Ga2AlAs3 (space group I-4m2), +1% biaxial strain in the (001) plane
functional: LDA
computed band gap Eg: 0.66 eV